Rb2PdF5 (P4/mmm) by r2SCAN → lattice parameter along the a axis 6.030 Å, c 4.222 Å